We ran r2SCAN+rVV10 on Cs2RbBAs2 in C2/c and found that its mean electron effective mass is 0.61 m_e.
We ran r2SCAN meta-GGA on amorphous 62.2HfO₂-22Al₂O₃-15.9ZrO₂ (mol%) (remark: a learned potential made the glass) and found that its static dielectric constant is 16.450.
When Ba₂NiTeO₆ in R-3m is calculated with HSE06 hybrid DFT, the calculated least direct gap is 4.31 eV and the calculated band gap with spin-orbit coupling is 4.30 eV.
When the Sc-Zr-Au-Zn compound ScZrAu₂Zn₂ in P-3m1 is calculated with r2SCAN meta-GGA, the states at the Fermi level is 0.54 per eV per atom.
We ran HSE06 hybrid DFT on an Al-on-Sn substitution (Al_Sn) in Ruddlesden-Popper Ba₂SnO₄ and found that its transition level above valence band (0/-1) is 1.06 eV and its transition level below conduction band (0/-1) is 3.31 eV.
We ran r2SCAN meta-GGA on Tb4MgIr in F-43m and found that its electrons per atom (filled shells, Tb 5d) is 2.2, its band centre from the Fermi level (filled shells, Tb 5d) is -1.53 eV, its electrons per atom (filled shells, Ir 5d) is 8.1 and its band centre from the Fermi level (filled shells, Ir 5d) is -2.81 eV.
When the magnesium gallium titanium oxide MgGa₂TiO₆ in R3 is calculated with r2SCAN meta-GGA, the formation energy is -2.62 eV/atom.
When a Ba-on-K substitution (Ba_K) in KZr(HPO₄)(PO₄) in P2/c (site 2e at 0 0.02 0.25, in the growth that favours it most) is calculated with r2SCAN with HSE06 band edges (remark: further charges may be stable), the formation energy with Fermi level in mid gap is 0.56 eV.
When I4/mmm In(101) on Fm-3m PbF2(110) is calculated with r2SCAN+rVV10 with HSE06 band edges (remark: this method failed a lab check: a barrier's change between two metals on one substrate), the electron barrier is 1.52 eV and the hole barrier is 3.91 eV.
When Pt (100) on a BaS (100) substrate is calculated with r2SCAN+rVV10 (remark: this method failed a lab check: work of separation), the work of separation is 1.60 J/m².
We ran r2SCAN meta-GGA on Ba₃In₂O₅Cl₂ in I4/mmm and found that its formation energy is -2.52 eV/atom.
We ran HSE06 hybrid DFT on the cobalt palladium boride CoPdB₂ in Pmc2₁ (1 + 1 superlattice) and found that its formation energy is 0.02 eV/atom.
When the Y-Mg-Cu compound YMg₂Cu₂ in P2₁/m is calculated with r2SCAN meta-GGA, the mean Bader basin volume (Y) is 17.7 Å³, the mean Bader basin volume (Mg) is 8.5 Å³ and the mean Bader basin volume (Cu) is 31.9 Å³.
We ran r2SCAN+rVV10 on the platinum iridium telluride PtIrTe₄ in P2/m and found that its states at the Fermi level is 0.24 per eV per atom.
We ran r2SCAN+U on the rubidium manganese tin fluoride Rb₃Mn₂SnF₉ in P-3m1 and found that its net magnetic moment is 0.00 μB/atom.
We ran HSE06 hybrid DFT on the (100) facet of yttrium scandium zirconium antimonide YSc₂ZrSb₂ in I4mm (4.2 Å film) and found that its work function is 3.42 eV.